Task: estimate the r²SCAN result for Mg3AgSe4 (Pm-3m).
Answer: CIELAB lightness 37, CIE 1976 a* coordinate 13, yellowness (b*) -10 and CIELAB chroma C* 17

Task: estimate the r²SCAN result for PtPdCa4 (P4/mmm).
Answer: CIELAB lightness 88, CIE 1976 a* coordinate -11, yellowness (b*) 19 and CIELAB chroma C* 22

Q: What does r²SCAN give for HfZr2Al (P4/mmm)?
A: The CIELAB lightness is 80, the CIE 1976 a* coordinate is 2, the yellowness (b*) is 10 and the CIELAB chroma C* is 10.

Q: What does r²SCAN give for Ga5Au2Ca (C2/m)?
A: The CIELAB lightness is 86, the CIE 1976 a* coordinate is 0.00, the yellowness (b*) is 0.00 and the CIELAB chroma C* is 0.00.

Task: estimate the r²SCAN result for AuAgCa (C2/m).
Answer: CIELAB lightness 84, CIE 1976 a* coordinate -5, yellowness (b*) 1 and CIELAB chroma C* 5

Task: estimate the r²SCAN result for In2Cu2La (C2/m).
Answer: CIELAB lightness 80, CIE 1976 a* coordinate -2, yellowness (b*) 7 and CIELAB chroma C* 7

Q: What does r²SCAN give for Ag3GeS4 (I-42m)?
A: The CIELAB lightness is 46, the CIE 1976 a* coordinate is -7, the yellowness (b*) is -10 and the CIELAB chroma C* is 12.

Task: estimate the r²SCAN result for BeFe2P (Fm-3m).
Answer: CIELAB lightness 77, CIE 1976 a* coordinate -8, yellowness (b*) 0.00 and CIELAB chroma C* 8

Task: estimate the r²SCAN result for Mg4Ca (I4/m).
Answer: CIELAB lightness 93, CIE 1976 a* coordinate 0.00, yellowness (b*) 2 and CIELAB chroma C* 2

Task: estimate the r²SCAN result for Ba2MgRh4Sn3 (P-4m2).
Answer: CIELAB lightness 78, CIE 1976 a* coordinate -6, yellowness (b*) 1 and CIELAB chroma C* 6

Q: What does r²SCAN give for SnPdRuMg (F-43m)?
A: The CIELAB lightness is 73, the CIE 1976 a* coordinate is 4, the yellowness (b*) is 10 and the CIELAB chroma C* is 11.

Task: estimate the r²SCAN result for Al3AgNi2 (P4/mmm).
Answer: CIELAB lightness 75, CIE 1976 a* coordinate 2, yellowness (b*) -6 and CIELAB chroma C* 6

Task: estimate the r²SCAN result for Zn2Pt2CaSr (P-3m1).
Answer: CIELAB lightness 77, CIE 1976 a* coordinate -4, yellowness (b*) 2 and CIELAB chroma C* 5

Q: What does r²SCAN give for Al3PtLa2 (P63/mmc)?
A: The CIELAB lightness is 81, the CIE 1976 a* coordinate is -1, the yellowness (b*) is 0.00 and the CIELAB chroma C* is 1.

Q: What does r2SCAN+rVV10 give for In2AuAgSe4 (I-42m)?
A: The CIELAB lightness is 57, the CIE 1976 a* coordinate is 3, the yellowness (b*) is 0.00 and the CIELAB chroma C* is 3.

Q: What does r²SCAN give for GaAu3Cu4 (Immm)?
A: The CIELAB lightness is 84, the CIE 1976 a* coordinate is 5, the yellowness (b*) is 9 and the CIELAB chroma C* is 10.

Task: estimate the r²SCAN result for CuSrSi2 (P21/m).
Answer: CIELAB lightness 72, CIE 1976 a* coordinate 1, yellowness (b*) -2 and CIELAB chroma C* 2

Q: What does r²SCAN give for In2Ag4Sr3 (C2/m)?
A: The CIELAB lightness is 86, the CIE 1976 a* coordinate is -5, the yellowness (b*) is 2 and the CIELAB chroma C* is 5.

Q: What does r²SCAN give for Nb3Ta2C4 (C2/m)?
A: The CIELAB lightness is 77, the CIE 1976 a* coordinate is 2, the yellowness (b*) is 3 and the CIELAB chroma C* is 3.

Task: estimate the r²SCAN result for Mo3W3Nb2 (Immm).
Answer: CIELAB lightness 80, CIE 1976 a* coordinate 1, yellowness (b*) 0.00 and CIELAB chroma C* 1

Q: What does r²SCAN give for AlPd9La2 (Cmmm)?
A: The CIELAB lightness is 81, the CIE 1976 a* coordinate is 2, the yellowness (b*) is 3 and the CIELAB chroma C* is 3.

Task: estimate the r²SCAN result for Al5Ni3Sc2 (Cmc21).
Answer: CIELAB lightness 79, CIE 1976 a* coordinate -2, yellowness (b*) 3 and CIELAB chroma C* 3

Task: estimate the r²SCAN result for Sn2GaAu3 (I4/mmm).
Answer: CIELAB lightness 93, CIE 1976 a* coordinate -1, yellowness (b*) -1 and CIELAB chroma C* 2

Task: estimate the r²SCAN result for NiFe2Cr (I-4m2).
Answer: CIELAB lightness 81, CIE 1976 a* coordinate 2, yellowness (b*) -2 and CIELAB chroma C* 2

Task: estimate the r²SCAN result for Sc4B3C4 (Cmmm).
Answer: CIELAB lightness 64, CIE 1976 a* coordinate 2, yellowness (b*) 3 and CIELAB chroma C* 3

Task: estimate the r²SCAN result for Y2RuZn2 (C2/m).
Answer: CIELAB lightness 79, CIE 1976 a* coordinate 2, yellowness (b*) 1 and CIELAB chroma C* 2

Task: estimate the r²SCAN result for BiY6P3S2 (C2/m).
Answer: CIELAB lightness 58, CIE 1976 a* coordinate 0.00, yellowness (b*) -7 and CIELAB chroma C* 7

Task: estimate the r²SCAN result for BaSrCu4 (Immm).
Answer: CIELAB lightness 76, CIE 1976 a* coordinate 0.00, yellowness (b*) 2 and CIELAB chroma C* 2

Q: What does r²SCAN give for Ag3Mg6Ba2 (P-62m)?
A: The CIELAB lightness is 88, the CIE 1976 a* coordinate is 1, the yellowness (b*) is -1 and the CIELAB chroma C* is 1.

Task: estimate the r²SCAN result for Sr2Ca2Pd15 (R-3m).
Answer: CIELAB lightness 80, CIE 1976 a* coordinate 0.00, yellowness (b*) 4 and CIELAB chroma C* 4

Q: What does r²SCAN give for Zr4Al3C6 (P63/mmc)?
A: The CIELAB lightness is 69, the CIE 1976 a* coordinate is -6, the yellowness (b*) is 2 and the CIELAB chroma C* is 6.

Q: What does r²SCAN give for Ir2Nb2Sr (I4/mmm)?
A: The CIELAB lightness is 72, the CIE 1976 a* coordinate is 1, the yellowness (b*) is -4 and the CIELAB chroma C* is 4.